At the r²SCAN level, PrCdSbO (P4/nmm) shows a nearest-neighbour bond length d(Pr–O) of 2.42 Å and a nearest-neighbour bond length d(Cd–Sb) of 2.91 Å. According to r2SCAN+rVV10, In₄SnTe₇ (Pmn2₁) has a ΔH_f of -0.4 eV/atom. According to PBEsol, ScInGeAl (P-1) has an average volume per atom of 19 Å³ per atom. According to r²SCAN, SrAu₄ (I4/mmm) has a L* value of 82, a CIELAB a* of -7, a b* of 6 and a CIELAB chroma of 10.